First-principles data

hexagonal BaCa3Pd [P63/mmc] was studied in PET-MAD-S 1.6 (machine-learned potential), where its cell volume equals 397.5 Å³, its number of formula units Z equals 2 and its volume per atom equals 39.75 Å³.
Within DFT-PBEsol, rhombohedral Cu4Zn2Sc2S7 [R3m] is found to have a unit cell volume (hexagonal axes) of 773.6 Å³, a number of formula units Z of 3 and a volume per atom of 17.19 Å³.
Within DFT-r2SCAN, cubic LiMnIrH6 [F-43m] is found to have a volume of the conventional unit cell of 288.0 Å³, a number of formula units Z of 4 and a volume per atom of 8.000 Å³.
orthorhombic Ba5PtTlGa [Fmmm] was studied in DFT-PBE, where its unit cell volume equals 2585 Å³ and its number of formula units Z equals 8.
Within DFT-r2SCAN, Tb3Ni6Ge2 [Im-3m] is found to have a unit-cell volume of 682.4 Å³ and a number of atoms in the cell of 44.
hexagonal NaGaSeTe [P63mc] was studied in r2SCAN+D3(BJ), where its unit-cell volume (Z = 2) equals 225.8 Å³.
tetragonal MgZr3Ru2 [P4/mmm] was studied in DFT-PBEsol, where its cell volume equals 109.0 Å³ and its number of formula units Z equals 1.
rhombohedral Lu2AsTe [R-3m] was studied in AM05, where its cell volume V (hexagonal axes) equals 291.7 Å³ and its number of atoms in the cell equals 12.
NbMn [Cmmm] was studied in DFT-PBE, where its volume of the conventional unit cell (4 atoms) equals 58.22 Å³.
Within DFT-r2SCAN, monoclinic Ag2Cr2SnS6 [C2/m] is found to have a unit-cell volume (22 atoms) of 491.4 Å³ and a volume per atom of 22.34 Å³.
Within r2SCAN+rVV10, orthorhombic BaSr3Ni [Pmn21] is found to have a conventional cell volume of 450.4 Å³ and a number of atoms in the cell of 10.
Within DFT-HSE06, monoclinic YSc3Ga2N6 [P2/m] is found to have a cell volume of 135.7 Å³, a number of atoms in the cell of 12 and a volume per atom of 11.31 Å³.
Within r2SCAN+rVV10, tetragonal Sr4Bi2Te [I-42d] is found to have a cell volume V of 1016 Å³ and a number of atoms in the cell of 28.
Nb3In [Pm-3n] was studied in DFT (LDA), where its volume of the unit cell equals 141.5 Å³ and its number of atoms in the cell equals 8.
tetragonal SrBeO2 [I-42d] was studied in DFT-PBE, where its cell volume V (Z = 4) equals 184.6 Å³.
rhombohedral Sc2CSe [R3m] was studied in DFT (LDA), where its unit-cell volume (hexagonal axes) equals 241.0 Å³ and its number of atoms in the cell equals 12.
MoAg2 [Cmcm] was studied in DFT-PBEsol, where its unit-cell volume equals 194.6 Å³ and its number of atoms in the cell equals 12.
Within DFT-r2SCAN, tetragonal PdTl2 [I4/mcm] is found to have a volume of the unit cell (12 atoms) of 270.4 Å³.
tetragonal Ti10Mn8FeNi [I4/mmm] was studied in MACE-MPA-0 (machine-learned potential), where its volume of the conventional unit cell (Z = 2) equals 528.0 Å³.
Within SevenNet-0 (machine-learned potential), Ba2ZrPbO6 [C2/m] is found to have a unit-cell volume (Z = 2) of 317.1 Å³.
Within r2SCAN+U, monoclinic CuMn2F6 [P21/c] is found to have a unit cell volume (18 atoms) of 226.3 Å³.
Within r2SCAN+U, NiCrOF5 [P1] is found to have a cell volume of 92.08 Å³ and a number of atoms in the cell of 8.
monoclinic InGaAl4N2P4 [Cm] was studied in r2SCANh, where its volume of the unit cell equals 417.9 Å³, its number of formula units Z equals 2 and its volume per atom equals 17.41 Å³.
Within DFT-r2SCAN, monoclinic Ga4In4As6BiSb [Pm] is found to have a unit cell volume of 440.8 Å³ and a number of formula units Z of 1.